Within hybrid DFT (HSE06), Br on O's site in NdBi2O4Br (P4/mmm) (remark: further charges may be stable; 4f levels left out) is found to have a (+/0) charge transition level above the VBM of 2.14 eV and a (+/0) charge transition level below the CBM of 0.00 eV. hexagonal molybdic oxide (MoO3) (P6_3/m) (at 600 K) was studied in DFT (r2SCAN), where its 3rd-order/2nd-order force ratio in percent for thermal displacements with classical statistics equals 21, its Γ_4ph as a percentage of Γ_total for heat-carrying phonons equals 25 and its percent of lattice heat conduction due to interband phonon tunneling equals 18. ScInO3 (R-3) was studied in DFT (r2SCAN), where its minimum scandium–oxygen bond distance d_min equals 2.07 Å and its minimum indium–oxygen bond distance d_min equals 2.13 Å. FePtInO6 (P42nm) was studied in r²SCAN+U shifted to the HSE06 gap, where its long-wavelength refractive index equals 3.97, its optical permittivity ε_opt equals 15.7, its refractive index n (λ = 589 nm) equals 2.01, its birefringence Δn at long wavelengths equals 0.360, its refractive-index anisotropy at 589 nm equals 0.076 and its optical absorption edge at 1 μm⁻¹ (direct transitions only) equals 0.92 eV. monoclinic CuZrI6 (C2) was studied in r²SCAN+rVV10, where its electron effective mass for density of states calculations equals 4.7 mₑ, its effective density of states in the conduction band at 300 K equals 2.6e+20 cm⁻³, its E(next same-spin CB) − E(lowest CB) equals 1.58 eV, its hole effective mass equals 3.2 mₑ, its valence-band density-of-states effective mass equals 3.2 mₑ and its N_v at 300 K equals 1.4e+20 cm⁻³. Within DFT (r2SCAN), cubic Hf3Ta3N (Fd-3m) is found to have an imaginary part of the interband dielectric function at 0.5 eV of 112, an imaginary part of the interband dielectric function at 0.75 eV of 64, an imaginary part of the interband dielectric function at 1 eV of 43, an imaginary part of the interband dielectric function at 1.25 eV of 40, an imaginary part of the interband dielectric function at 1.5 eV of 24 and an imaginary part of the interband dielectric function at 2 eV of 20. Within HSE06+SOC, tetragonal CdGa2SnAs4 (I-42m) is found to have a Seebeck coefficient S_a of the undoped material at 300 K of -740 μV K⁻¹, a Seebeck coefficient S_a of the undoped material at 600 K of -383 μV K⁻¹, a Seebeck coefficient S_a of the undoped material at 900 K of -248 μV K⁻¹, a thermopower S (undoped, c direction, 300 K) of -807 μV K⁻¹, a thermopower S (undoped, c direction, 600 K) of -387 μV K⁻¹ and a thermopower S (undoped, c direction, 900 K) of -246 μV K⁻¹. Within DFT (PBEsol), beta-beryllia is found to have a lowest zone-center optical phonon frequency (negative if imaginary) of 180.3 1/cm, a Tr(κ_L)/3 at 300 K of 205.8 W/m-K, a κ_L (⊥ c, 300 K) of 162.8 W/m-K, a lattice thermal conductivity parallel to c (300 K) of 291.7 W/m-K and an average lattice thermal conductivity of the isotopically pure crystal at 300 K of 207.7 W/m-K. Experiment gives BeO (P63mc) a thermal conductivity of 2.2 W/(cm K) (ceramic, 99.5% BeO). Experiment gives BeO (bromellite, P63mc) a thermal conductivity of 370 W/(m K) (in the basal plane). Experiment gives BeO (wurtzite, P63mc) a thermal conductivity of 250 W/(m K) (ceramic). In2AlAs3 (I-4m2) was studied in G0W0@r²SCAN (with r²SCAN's spin-orbit coupling added), where its calculated lowest direct G₀W₀ quasiparticle gap including SOC equals 1.12 eV and its calculated G₀W₀+SOC gap difference E_g(direct) − E_g(fundamental) equals 0.00 eV. orthorhombic Y2Ru2Sn (Immm) was studied in DFT (r2SCAN), where its magnetic moment equals 0.0 μB/atom. a Pd3Sn/SiGe (100) Schottky contact was studied in r²SCAN with HSE06 band edges (remark: this method failed its lab check), where its φ_Bn equals 0.71 eV and its φ_Bp equals 0.32 eV. Within hybrid DFT (HSE06), Pd5BiSb (P4/mmm) is found to have a calculated band gap E_g of 0.0 eV. Within DFT (r2SCAN), Sr5Ga6O14 (P21/c) (at 300 K) is found to have an intragrain lattice thermal conductivity along a for a grain size of 100 nm of 1.4 W/m-K, a b-axis κ_ph within one 100 nm crystallite of 1.4 W/m-K and a grain-interior phonon thermal conductivity parallel to c at 100 nm grain size of 1.0 W/m-K. Within DFT (r2SCAN), rhombohedral AgRuO3 (R-3) is found to have an electron effective mass for density of states calculations of 12 mₑ, an effective density of states in the conduction band at 300 K of 1e+21 cm⁻³, an E(next same-spin CB) − E(lowest CB) of 0.06 eV, a hole effective mass of 1.3 mₑ, a valence-band density-of-states effective mass of 4.9 mₑ and a N_v at 300 K of 2.7e+20 cm⁻³. Ta2WRu5B2 (P4/mbm) was studied in DFT (r2SCAN), where its small-sphere absorption in water over the 400–700 nm range equals 5.6 μm²/μm³ and its small-sphere absorption in water over the 700–1350 nm range equals 2.8 μm²/μm³. Within hybrid DFT (HSE06), Ni at the In position in monoclinic indium antimonate (InSbO4) (P2_1/c) is found to have a (+/0) charge transition level above the VBM of 0.23 eV, a (+/0) charge transition level below the CBM of 2.50 eV, a (0/-) charge transition level above the VBM of 1.17 eV and a (0/-) charge transition level below the CBM of 1.57 eV.